Within r²SCAN with spin–orbit coupling, Ca3 Cu2 P4 Zn2 (P-3m1, #164) (remark: The undoped crystal's own electrons and holes change the coefficient by 10 μV/K or more up to 10¹⁸ per cm³ at 300 K, up to 10¹⁹ at 600 K and up to 10²⁰ at 900 K, and the second set's often at heavier doping and lower temperature too. Those values hang on the gap, and on giving electrons and holes the same relaxation time. r2SCAN usually makes a gap too narrow. HSE06 gives these bands a gap of 0.64 eV) is found to have an intrinsic S at 300 K of 148 μV K⁻¹, an intrinsic S at 600 K of 91 μV K⁻¹ and an intrinsic S at 900 K of 65 μV K⁻¹. Cd2SnGeP4 (I-4) was studied in HSE06 with spin–orbit coupling, where its intrinsic a-axis thermopower at 900 K equals -488 μV K⁻¹ and its Seebeck tensor component Scc at 900 K without doping equals -468 μV K⁻¹. Within HSE06 with spin–orbit coupling, Se4 Sn1 Te1 (C2/m, #12) is found to have a Seebeck coefficient α (undoped, direction of maximum σ, T = 300 K) of 217 μV K⁻¹, a Seebeck coefficient α (undoped, direction of maximum σ, T = 600 K) of 72 μV K⁻¹, a Seebeck coefficient α (undoped, direction of maximum σ, T = 900 K) of 17 μV K⁻¹, a thermopower S at 300 K (undoped, direction of second-highest electrical conductivity) of -478 μV K⁻¹, a thermopower S at 600 K (undoped, direction of second-highest electrical conductivity) of -318 μV K⁻¹ and a thermopower S at 900 K (undoped, direction of second-highest electrical conductivity) of -242 μV K⁻¹. CaCuAsO4 (Imma) was studied in r²SCAN with spin–orbit coupling, where its intrinsic a-axis thermopower at 900 K equals 90 μV K⁻¹, its undoped thermopower at 900 K with ∇T along b equals -856 μV K⁻¹ and its Seebeck tensor component Scc at 900 K without doping equals -952 μV K⁻¹. Ag2 O4 Si1 Zn1 (I-4, #82) was studied in r²SCAN with spin–orbit coupling (remark: The undoped crystal's own electrons and holes change the coefficient by 10 μV/K or more up to 10¹⁸ per cm³ at 600 K and up to 10¹⁹ at 900 K, and the second set's often at heavier doping and lower temperature too. Those values, of which some even have their sign reversed, hang on the gap, and on giving electrons and holes the same relaxation time. r2SCAN usually makes a gap too narrow. HSE06 gives these bands a gap of 2.06 eV), where its intrinsic a-axis thermopower at 600 K equals -554 μV K⁻¹, its intrinsic a-axis thermopower at 900 K equals -381 μV K⁻¹, its Seebeck tensor component Scc at 600 K without doping equals -648 μV K⁻¹ and its Seebeck tensor component Scc at 900 K without doping equals -439 μV K⁻¹. Bi1 Ge1 Te3 (C2/m, #12) was studied in HSE06 with spin–orbit coupling, where its intrinsic S at 300 K equals -4 μV K⁻¹, its intrinsic S at 600 K equals -32 μV K⁻¹ and its intrinsic S at 900 K equals -41 μV K⁻¹. Ge1 In2 Se4 (C2/m, #12) was studied in HSE06 with spin–orbit coupling, where its zero-doping Seebeck coefficient at 300 K in the third most conductive principal direction equals -728 μV K⁻¹, its zero-doping Seebeck coefficient at 600 K in the third most conductive principal direction equals -404 μV K⁻¹ and its zero-doping Seebeck coefficient at 900 K in the third most conductive principal direction equals -305 μV K⁻¹. cubic BaSnO3 (Pm-3m) was studied in r²SCAN with spin–orbit coupling, where its intrinsic S at 900 K equals -684 μV K⁻¹. Ag1 Au1 Se3 Te1 (P21/m, #11) was studied in HSE06 with spin–orbit coupling, where its intrinsic S at 300 K equals 2 μV K⁻¹, its intrinsic S at 600 K equals 10 μV K⁻¹ and its intrinsic S at 900 K equals 4 μV K⁻¹. Al1 Bi1 Cd1 Te1 (R3m, #160) was studied in r²SCAN with spin–orbit coupling (remark: The undoped crystal's own electrons and holes change the coefficient by 10 μV/K or more up to 10¹⁸ per cm³ at 300 K, up to 10¹⁹ at 600 K and up to 10¹⁹ at 900 K, and the second set's often at heavier doping and lower temperature too. Those values, of which some even have their sign reversed, hang on the gap, and on giving electrons and holes the same relaxation time. r2SCAN can close a real gap. HSE06 gives these bands a gap of 0.08 eV), where its intrinsic a-axis thermopower at 300 K equals -23 μV K⁻¹, its intrinsic a-axis thermopower at 600 K equals -35 μV K⁻¹, its intrinsic a-axis thermopower at 900 K equals -44 μV K⁻¹, its Seebeck tensor component Scc at 300 K without doping equals -97 μV K⁻¹, its Seebeck tensor component Scc at 600 K without doping equals -101 μV K⁻¹ and its Seebeck tensor component Scc at 900 K without doping equals -95 μV K⁻¹. Within r²SCAN with spin–orbit coupling, Ag1 O4 Pd1 Rh1 (Imma, #74) (remark: The undoped crystal's own electrons and holes change the coefficient by 10 μV/K or more up to 10¹⁸ per cm³ at 300 K, up to 10²⁰ at 600 K and up to 10²¹ at 900 K, and the second set's often at heavier doping and lower temperature too. Those values, of which some even have their sign reversed, hang on the gap, and on giving electrons and holes the same relaxation time. r2SCAN usually makes a gap too narrow. HSE06 gives these bands a gap of 1.21 eV) is found to have an intrinsic S at 300 K of -220 μV K⁻¹, an intrinsic S at 600 K of -175 μV K⁻¹ and an intrinsic S at 900 K of -138 μV K⁻¹. Within HSE06 with spin–orbit coupling, In2 Mg1 Te4 (I-4, #82) is found to have an intrinsic S at 900 K of -341 μV K⁻¹. Within HSE06 with spin–orbit coupling, Sb2 Se3 (P21/m, #11) is found to have a zero-doping Seebeck coefficient at 300 K in the third most conductive principal direction of -566 μV K⁻¹, a zero-doping Seebeck coefficient at 600 K in the third most conductive principal direction of -307 μV K⁻¹ and a zero-doping Seebeck coefficient at 900 K in the third most conductive principal direction of -237 μV K⁻¹. S1 Se1 Sn2 (Pmn21, #31) was studied in HSE06 with spin–orbit coupling, where its intrinsic a-axis thermopower at 900 K equals 38 μV K⁻¹, its undoped thermopower at 600 K with ∇T along b equals -968 μV K⁻¹, its undoped thermopower at 900 K with ∇T along b equals -739 μV K⁻¹, its Seebeck tensor component Scc at 600 K without doping equals -240 μV K⁻¹ and its Seebeck tensor component Scc at 900 K without doping equals -195 μV K⁻¹. As1 Ba1 F1 Zn1 (P4/nmm, #129) was studied in r²SCAN with spin–orbit coupling (remark: The undoped crystal's own electrons and holes change the coefficient by 10 μV/K or more up to 10¹⁸ per cm³ at 600 K and up to 10¹⁹ at 900 K, and the second set's often at heavier doping and lower temperature too. Those values, of which some even have their sign reversed, hang on the gap, and on giving electrons and holes the same relaxation time. r2SCAN usually makes a gap too narrow. HSE06 gives these bands a gap of 0.91 eV), where its intrinsic S at 300 K equals -381 μV K⁻¹, its intrinsic S at 600 K equals -219 μV K⁻¹ and its intrinsic S at 900 K equals -147 μV K⁻¹. Within r²SCAN with spin–orbit coupling, Pt2 S3 Tl1 (P-3m1, #164) (remark: The undoped crystal's own electrons and holes change the coefficient by 10 μV/K or more up to 10¹⁹ per cm³ at 900 K, and the second set's often at heavier doping and lower temperature too. Those values hang on the gap, and on giving electrons and holes the same relaxation time. r2SCAN usually makes a gap too narrow. HSE06 gives these bands a gap of 1.51 eV) is found to have an intrinsic a-axis thermopower at 600 K of -354 μV K⁻¹, an intrinsic a-axis thermopower at 900 K of -300 μV K⁻¹, a Seebeck tensor component Scc at 600 K without doping of -173 μV K⁻¹ and a Seebeck tensor component Scc at 900 K without doping of -156 μV K⁻¹. Ag1 O1 P2 Y2 (C2/m, #12) was studied in r²SCAN with spin–orbit coupling (remark: The undoped crystal's own electrons and holes change the coefficient by 10 μV/K or more up to 10¹⁹ per cm³ at 300 K, up to 10²⁰ at 600 K and up to 10²⁰ at 900 K, and the second set's often at heavier doping and lower temperature too. Those values, of which some even have their sign reversed, hang on the gap, and on giving electrons and holes the same relaxation time. r2SCAN usually makes a gap too narrow. HSE06 gives these bands a gap of 0.35 eV), where its intrinsic S at 300 K equals -14 μV K⁻¹, its intrinsic S at 600 K equals -8 μV K⁻¹ and its intrinsic S at 900 K equals 1 μV K⁻¹. P2 Ti1 (Pnma, #62) was studied in r²SCAN with spin–orbit coupling (remark: The undoped crystal's own electrons and holes change the coefficient by 10 μV/K or more up to 10²¹ per cm³ at 300 K, up to 10²¹ at 600 K and up to 10²¹ at 900 K, and the second set's often at heavier doping and lower temperature too. Those values, of which some even have their sign reversed, hang on the overlap, and on giving electrons and holes the same relaxation time. r2SCAN can close a real gap), where its intrinsic S at 300 K equals -5 μV K⁻¹, its intrinsic S at 600 K equals -20 μV K⁻¹ and its intrinsic S at 900 K equals -26 μV K⁻¹. Within r²SCAN with spin–orbit coupling, Ag1 O1 Te1 Y1 (P4/nmm, #129) is found to have an intrinsic a-axis thermopower at 900 K of 566 μV K⁻¹ and a Seebeck tensor component Scc at 900 K without doping of -890 μV K⁻¹. Within HSE06 with spin–orbit coupling, As1 Bi2 S2 (C2/m, #12) is found to have a Seebeck coefficient α (undoped, direction of maximum σ, T = 300 K) of -91 μV K⁻¹, a Seebeck coefficient α (undoped, direction of maximum σ, T = 600 K) of -120 μV K⁻¹, a Seebeck coefficient α (undoped, direction of maximum σ, T = 900 K) of -138 μV K⁻¹, a thermopower S at 300 K (undoped, direction of second-highest electrical conductivity) of 156 μV K⁻¹, a thermopower S at 600 K (undoped, direction of second-highest electrical conductivity) of 129 μV K⁻¹ and a thermopower S at 900 K (undoped, direction of second-highest electrical conductivity) of 122 μV K⁻¹. Cd1 P2 (I4122, #98) was studied in HSE06 with spin–orbit coupling, where its intrinsic S at 900 K equals -220 μV K⁻¹. Ni1 Se7 Ta2 (C2/m, #12) was studied in r²SCAN with spin–orbit coupling (remark: The undoped crystal's own electrons and holes change the coefficient by 10 μV/K or more up to 10²⁰ per cm³ at 300 K, up to 10²¹ at 600 K and up to 10²¹ at 900 K, and the second set's often at heavier doping and lower temperature too. Those values, of which some even have their sign reversed, hang on the overlap, and on giving electrons and holes the same relaxation time. r2SCAN can close a real gap. HSE06 gives these bands no gap), where its intrinsic S at 300 K equals -6 μV K⁻¹, its intrinsic S at 600 K equals 1 μV K⁻¹ and its intrinsic S at 900 K equals 5 μV K⁻¹. S2 Zr1 (R-3m, #166) was studied in HSE06 with spin–orbit coupling, where its intrinsic a-axis thermopower at 900 K equals -496 μV K⁻¹ and its Seebeck tensor component Scc at 900 K without doping equals 238 μV K⁻¹. Within HSE06 with spin–orbit coupling, Ag1 As2 Ga3 Se2 (P-4m2, #115) is found to have an intrinsic S at 600 K of -574 μV K⁻¹ and an intrinsic S at 900 K of -390 μV K⁻¹. Ag2TeS (Cmc21) was studied in r²SCAN with spin–orbit coupling (remark: The undoped crystal's own electrons and holes change the coefficient by 10 μV/K or more up to 10²⁰ per cm³ at 300 K, up to 10²⁰ at 600 K and up to 10²¹ at 900 K, and the second set's often at heavier doping and lower temperature too. Those values, of which some even have their sign reversed, hang on the overlap, and on giving electrons and holes the same relaxation time. r2SCAN can close a real gap. HSE06 gives these bands no gap), where its Seebeck tensor component Scc at 300 K without doping equals -37 μV K⁻¹, its Seebeck tensor component Scc at 600 K without doping equals -67 μV K⁻¹ and its Seebeck tensor component Scc at 900 K without doping equals -88 μV K⁻¹. Ba1 Tl2 (P63/mmc, #194) was studied in HSE06 with spin–orbit coupling, where its intrinsic S at 300 K equals -12 μV K⁻¹, its intrinsic S at 600 K equals -28 μV K⁻¹ and its intrinsic S at 900 K equals -37 μV K⁻¹. Within HSE06 with spin–orbit coupling, Hf1 Se2 (R-3m, #166) is found to have an intrinsic a-axis thermopower at 600 K of 52 μV K⁻¹, an intrinsic a-axis thermopower at 900 K of -25 μV K⁻¹, a Seebeck tensor component Scc at 600 K without doping of -442 μV K⁻¹ and a Seebeck tensor component Scc at 900 K without doping of -210 μV K⁻¹. Ir4 Si5 (P21/m, #11) was studied in HSE06 with spin–orbit coupling, where its intrinsic S at 300 K equals -2 μV K⁻¹, its intrinsic S at 600 K equals -3 μV K⁻¹ and its intrinsic S at 900 K equals -3 μV K⁻¹. B1 Co1 W1 (Pnma, #62) was studied in r²SCAN with spin–orbit coupling (remark: The undoped crystal's own electrons and holes change the coefficient by 10 μV/K or more up to 10²¹ per cm³ at 300 K, up to 10²¹ at 600 K and up to 10²¹ at 900 K, and the second set's often at heavier doping and lower temperature too. Those values, of which some even have their sign reversed, hang on the overlap, and on giving electrons and holes the same relaxation time. r2SCAN can close a real gap. HSE06 gives these bands no gap), where its intrinsic a-axis thermopower at 300 K equals -11 μV K⁻¹, its intrinsic a-axis thermopower at 600 K equals -18 μV K⁻¹, its intrinsic a-axis thermopower at 900 K equals -20 μV K⁻¹, its undoped thermopower at 300 K with ∇T along b equals -10 μV K⁻¹, its undoped thermopower at 600 K with ∇T along b equals -16 μV K⁻¹ and its undoped thermopower at 900 K with ∇T along b equals -17 μV K⁻¹. Within r²SCAN with spin–orbit coupling, Au1 Ca1 Sb1 (P63mc, #186) (remark: The undoped crystal's own electrons and holes change the coefficient by 10 μV/K or more up to 10²⁰ per cm³ at 300 K, up to 10²⁰ at 600 K and up to 10²⁰ at 900 K, and the second set's often at heavier doping and lower temperature too. Those values, of which some even have their sign reversed, hang on the overlap, and on giving electrons and holes the same relaxation time. r2SCAN can close a real gap) is found to have an intrinsic S at 300 K of 12 μV K⁻¹, an intrinsic S at 600 K of -13 μV K⁻¹ and an intrinsic S at 900 K of -23 μV K⁻¹. Within r²SCAN with spin–orbit coupling, Al2 Si1 Te1 (I-42d, #122) (remark: The undoped crystal's own electrons and holes change the coefficient by 10 μV/K or more up to 10¹⁸ per cm³ at 900 K, and the second set's often at heavier doping and lower temperature too. Those values hang on the gap, and on giving electrons and holes the same relaxation time. r2SCAN usually makes a gap too narrow. HSE06 gives these bands a gap of 1.45 eV) is found to have an intrinsic a-axis thermopower at 600 K of -204 μV K⁻¹, an intrinsic a-axis thermopower at 900 K of -138 μV K⁻¹, a Seebeck tensor component Scc at 600 K without doping of 90 μV K⁻¹ and a Seebeck tensor component Scc at 900 K without doping of 112 μV K⁻¹. Within HSE06 with spin–orbit coupling, Cu2CdGeTe2S2 (C2) is found to have a Seebeck coefficient α (undoped, direction of maximum σ, T = 600 K) of -344 μV K⁻¹, a Seebeck coefficient α (undoped, direction of maximum σ, T = 900 K) of -297 μV K⁻¹, a thermopower S at 600 K (undoped, direction of second-highest electrical conductivity) of -476 μV K⁻¹, a thermopower S at 900 K (undoped, direction of second-highest electrical conductivity) of -265 μV K⁻¹, a zero-doping Seebeck coefficient at 600 K in the third most conductive principal direction of -620 μV K⁻¹ and a zero-doping Seebeck coefficient at 900 K in the third most conductive principal direction of -384 μV K⁻¹.